We ran r2SCAN+U on sodium ferric sulfate (C2/m, No. 12) and found that its calculated energy gap is 2.4 eV.

When SiGe (P-6m2, No. 187) ((0001) in-plane biaxial strain of +1.2%) is calculated with PBE0, the calculated energy gap is 1.6 eV. As measured, Si0.5Ge0.5 (alloy, amorphous) has an optical gap of 1.45 eV (film, hydrogenated a-Si,Ge:H, about 50 at.% Ge, glow discharge, Tauc plot).